Formula; Symmetry; Theory; Result
RbI2; I4/mmm; r2SCAN+SOC; "SOC-induced valence-band spin splitting 0.00 meV; valence-band spin-splitting constant 0.00 eV Å; SOC-induced conduction-band spin splitting 0.00 meV; spin-splitting strength α in the conduction band 0.00 eV Å"
zircon-type CeSiO4; -; r2SCAN+SOC; "SOC-induced valence-band spin splitting 0.00 meV; valence-band spin-splitting constant 0.00 eV Å; SOC-induced conduction-band spin splitting 0.00 meV; spin-splitting strength α in the conduction band 0.00 eV Å"
BaAcF5; C2/c; r2SCAN+SOC; "SOC-induced valence-band spin splitting 0.00 meV; valence-band spin-splitting constant 0.00 eV Å; SOC-induced conduction-band spin splitting 0.00 meV; spin-splitting strength α in the conduction band 0.00 eV Å"
Pb13O10Br6; C2/c; r2SCAN+SOC; "SOC-induced valence-band spin splitting 0.00 meV; valence-band spin-splitting constant 0.00 eV Å; SOC-induced conduction-band spin splitting 0.00 meV; spin-splitting strength α in the conduction band 0.00 eV Å"
Sb6O7(SO4)2; Ccc2; r2SCAN+SOC; "SOC-induced valence-band spin splitting 0.00 meV; SOC-induced conduction-band spin splitting 0.00 meV; spin-splitting strength α in the conduction band 0.05 eV Å"
Rh2O3(II)-type In2O3; -; r2SCAN+SOC; "SOC-induced valence-band spin splitting 0.00 meV; valence-band spin-splitting constant 0.00 eV Å; SOC-induced conduction-band spin splitting 0.00 meV; spin-splitting strength α in the conduction band 0.00 eV Å"
CuInZrSe2S; Cmcm; r2SCAN+SOC; "SOC-induced valence-band spin splitting 0.00 meV; valence-band spin-splitting constant 0.00 eV Å; SOC-induced conduction-band spin splitting 0.00 meV; spin-splitting strength α in the conduction band 0.00 eV Å"
AuSCl; P-1; r2SCAN+SOC; "SOC-induced valence-band spin splitting 0.00 meV; valence-band spin-splitting constant 0.00 eV Å; SOC-induced conduction-band spin splitting 0.00 meV; spin-splitting strength α in the conduction band 0.00 eV Å"
Ag4ZnF6; P4/mnc; r2SCAN+SOC; "SOC-induced valence-band spin splitting 0.00 meV; valence-band spin-splitting constant 0.00 eV Å; SOC-induced conduction-band spin splitting 0.00 meV; spin-splitting strength α in the conduction band 0.00 eV Å"
(BCl3)(BI2Cl); Pm; r2SCAN+SOC; "SOC-induced valence-band spin splitting 35 meV; SOC-induced conduction-band spin splitting 0.00 meV"
FrPH4; Cmcm; r2SCAN+SOC; "SOC-induced valence-band spin splitting 0.00 meV; valence-band spin-splitting constant 0.00 eV Å; SOC-induced conduction-band spin splitting 0.00 meV; spin-splitting strength α in the conduction band 0.00 eV Å"
C14H10Cu2N6O; Pc; r2SCAN+SOC; "SOC-induced valence-band spin splitting 13 meV; SOC-induced conduction-band spin splitting 1 meV"
Cs4CaZn3F12; R-3m; r2SCAN+SOC; "SOC-induced valence-band spin splitting 0.00 meV; valence-band spin-splitting constant 0.00 eV Å; SOC-induced conduction-band spin splitting 0.00 meV; spin-splitting strength α in the conduction band 0.00 eV Å"
GaAl7O12; R-3; r2SCAN+SOC; "SOC-induced valence-band spin splitting 0.00 meV; valence-band spin-splitting constant 0.00 eV Å; SOC-induced conduction-band spin splitting 0.00 meV; spin-splitting strength α in the conduction band 0.00 eV Å"
CsAu2PS4; I222; r2SCAN+SOC; "SOC-induced valence-band spin splitting 39 meV; valence-band spin-splitting constant 0.29 eV Å; SOC-induced conduction-band spin splitting 62 meV"
Li2SrHgF8; P-1; r2SCAN+SOC; "SOC-induced valence-band spin splitting 0.00 meV; valence-band spin-splitting constant 0.00 eV Å; SOC-induced conduction-band spin splitting 0.00 meV; spin-splitting strength α in the conduction band 0.00 eV Å"
C35H30BrFN4O4; P1; r2SCAN+SOC; "SOC-induced valence-band spin splitting 0.00 meV; SOC-induced conduction-band spin splitting 0.00 meV"
PbZn(SeO4)2; R-3; r2SCAN+SOC; "SOC-induced valence-band spin splitting 0.00 meV; valence-band spin-splitting constant 0.00 eV Å; SOC-induced conduction-band spin splitting 0.00 meV; spin-splitting strength α in the conduction band 0.00 eV Å"
CuC6N2H4SCl; Ima2; r2SCAN+SOC; "SOC-induced valence-band spin splitting 24 meV; valence-band spin-splitting constant 0.26 eV Å; SOC-induced conduction-band spin splitting 5 meV"
MgNb2O6; C2/m; r2SCAN+SOC; "SOC-induced valence-band spin splitting 0.00 meV; valence-band spin-splitting constant 0.00 eV Å; SOC-induced conduction-band spin splitting 0.00 meV; spin-splitting strength α in the conduction band 0.00 eV Å"
Mg6ZrO8; Fm-3m; r2SCAN+SOC; "SOC-induced valence-band spin splitting 0.00 meV; valence-band spin-splitting constant 0.00 eV Å; SOC-induced conduction-band spin splitting 0.00 meV; spin-splitting strength α in the conduction band 0.00 eV Å"
Tl2Sc2TeS6; C2/m; r2SCAN+SOC; "SOC-induced valence-band spin splitting 0.00 meV; valence-band spin-splitting constant 0.00 eV Å; SOC-induced conduction-band spin splitting 0.00 meV; spin-splitting strength α in the conduction band 0.00 eV Å"
AgGaTe2; P21/c; r2SCAN+SOC; "SOC-induced valence-band spin splitting 0.00 meV; valence-band spin-splitting constant 0.00 eV Å; SOC-induced conduction-band spin splitting 0.00 meV; spin-splitting strength α in the conduction band 0.00 eV Å"
C8H20S2Si2; P-1; r2SCAN+SOC; "SOC-induced valence-band spin splitting 0.00 meV; valence-band spin-splitting constant 0.00 eV Å; SOC-induced conduction-band spin splitting 0.00 meV; spin-splitting strength α in the conduction band 0.00 eV Å"
LiTlS; P4/nmm; r2SCAN+SOC; "SOC-induced valence-band spin splitting 0.00 meV; valence-band spin-splitting constant 0.00 eV Å; SOC-induced conduction-band spin splitting 0.00 meV; spin-splitting strength α in the conduction band 0.00 eV Å"
K2Ti(O2)F4·H2O; P21/c; r2SCAN+SOC; "SOC-induced valence-band spin splitting 0.00 meV; valence-band spin-splitting constant 0.00 eV Å; SOC-induced conduction-band spin splitting 0.00 meV; spin-splitting strength α in the conduction band 0.00 eV Å"
triclinic WO3; P-1; r2SCAN+SOC; "SOC-induced valence-band spin splitting 0.00 meV; valence-band spin-splitting constant 0.00 eV Å; SOC-induced conduction-band spin splitting 0.00 meV; spin-splitting strength α in the conduction band 0.00 eV Å"
C12H19N3O2; P-1; r2SCAN+SOC; "SOC-induced valence-band spin splitting 0.00 meV; valence-band spin-splitting constant 0.00 eV Å; SOC-induced conduction-band spin splitting 0.00 meV; spin-splitting strength α in the conduction band 0.00 eV Å"
NaLaBe2H8; P-3; r2SCAN+SOC; "SOC-induced valence-band spin splitting 0.00 meV; valence-band spin-splitting constant 0.00 eV Å; SOC-induced conduction-band spin splitting 0.00 meV; spin-splitting strength α in the conduction band 0.00 eV Å"
K3PaS8; I-42m; r2SCAN+SOC; "SOC-induced valence-band spin splitting 0.00 meV; SOC-induced conduction-band spin splitting 10 meV; spin-splitting strength α in the conduction band 0.07 eV Å"
CuRhSe2; P21/m; r2SCAN+SOC; "SOC-induced valence-band spin splitting 0.00 meV; valence-band spin-splitting constant 0.00 eV Å; SOC-induced conduction-band spin splitting 0.00 meV; spin-splitting strength α in the conduction band 0.00 eV Å"
SrNb2O6; P-31m; r2SCAN+SOC; "SOC-induced valence-band spin splitting 0.00 meV; valence-band spin-splitting constant 0.00 eV Å; SOC-induced conduction-band spin splitting 0.00 meV; spin-splitting strength α in the conduction band 0.00 eV Å"